DFT results

- BaSb₂O₄ (space group P-1): r2SCAN+rVV10 total magnetic moment per atom 0.00 μB/atom